Simulation summary

Compound	Space group	Method	min. optical phonon freq. at Γ (imag. as negative) [1/cm]	Orientation-averaged linear thermal expansion coefficient αL(300 K) [10⁻⁶/K]	Grüneisen constant γ at 300 K	CP(T = 300 K) [J/(mol K)]	Standard entropy at 298.15 K [J/(mol K)]
TiSi5C6	No. 156	PET-OMAD-S (machine-learned potential)	94.07	1.965	0.521	176.3	135.8
CaMoS4	I41/a	PET-OMAD-S (machine-learned potential)	37.13	16.93	1.293	137.82	200.46